DFT results

[r2SCAN+rVV10, harmonic] RbK2TbV2O8 (space group P-3m1), at: A: softest optical mode frequency at the Γ point (r2SCAN, negative for an unstable mode) = 44 1/cm, frequency of the top phonon branch at Γ at the r2SCAN level, ignoring LO-TO splitting = 961 1/cm, lowest wavenumber of the cell-doubling phonons calculated with r2SCAN (negative if imaginary) = -32 1/cm, largest imaginary phonon frequency (r2SCAN, given as negative, 0 if none) = -32 1/cm, highest frequency in the r²SCAN phonon dispersion = 1002 1/cm, lowest phonon at A (negative if imaginary) by r2SCAN = -32 cm⁻¹
[r2SCAN+U] Co₄Cu₃CaO₁₂ (space group Im3̄): V/N = 9 Å^3/atom